Calculated properties

SrSnSe2 (R-3m) by DFT (PBEsol) → unit cell volume (hexagonal axes) 341.4 Å³, number of atoms in the cell 12
vacancy-ordered double perovskite Cs2HfBr6 (Fm-3m) by optB88-vdW → unit cell volume (Z = 4) 1274 Å³
CeFeCoGe2 (I-4m2) by DFT (PBEsol) → unit cell volume 158.1 Å³, number of formula units Z 2
Ba5AlRu2O11 (Pnma) by r2SCAN meta-GGA → unit cell volume (Z = 4) 1208 Å³
LaNiBN (P4/nmm) by SevenNet-l3i5 (machine-learned potential) → unit cell volume (8 atoms) 104.5 Å³
YScC3N6 (Cm) by r2SCAN meta-GGA → unit cell volume (22 atoms) 261.1 Å³
CdHfN2 (P3m1) by DFT-LDA → unit cell volume 52.35 Å³, number of formula units Z 1, volume per atom 13.09 Å³
MgNi2Zn3 (P6/mmm) by r2SCAN meta-GGA → unit cell volume 84.52 Å³, number of formula units Z 1, volume per atom 14.09 Å³
PbSn5Se6 (C2/m) by r2SCAN meta-GGA → unit cell volume (24 atoms) 662.1 Å³, volume per atom 27.59 Å³
Bi3MnFeSb3O14 (R-3m) by r2SCAN meta-GGA (remark: not the ground state) → unit cell volume (hexagonal axes) 854.9 Å³, number of formula units Z 3, volume per atom 12.95 Å³
Sr4Nb2O9 (P2_1/c) by HSEsol → unit cell volume 838.2 Å³, number of atoms in the cell 60, volume per atom 13.97 Å³
rock-salt barium monoselenide (Fm-3m) by r2SCAN meta-GGA → unit cell volume 293.4 Å³, number of formula units Z 4
K3NaNi4Si4O14 (P312) by r²SCAN+U → unit cell volume 287.0 Å³, number of formula units Z 1
ordered Sn0.5Ge0.125Si0.375 (Pmm2) by r²SCAN+SOC → unit cell volume 219.7 Å³, number of atoms in the cell 8
BP (R-3m) by DFT (PBE) → unit cell volume (hexagonal axes) 141.8 Å³, number of formula units Z 6
Hf3FeSi3 (C2/m) by r2SCAN meta-GGA → unit cell volume 448.3 Å³, number of atoms in the cell 28